First-principles data

[PET-OMat-S (machine-learned potential)] NiPtFe2 [Pmmm]: lowest optical phonon frequency at Γ (imaginary shown as negative) = 111.0 cm^-1
[DFT (PBEsol)] Au3Cs [P63/mmc]: atomic volume = 29 Å³ per atom
[r2SCAN with independent particles and HSE06's gap] Li2TiSiO5 [P4/nmm], gap: HSE06, wavelength: 589, thickness: 500: ε∞ (IPA) = 3.24
[DFT (PBEsol)] CdGeN2 [R3m]: volumetric mass density = 6.565 g/cm3, nearest-neighbor distance averaged over all atoms = 1.925 angstrom, cell parameter a = 3.293 angstrom, lattice constant c = 17.22 angstrom, average distance from the Cd site to its 4 nearest neighbors = 2.185 angstrom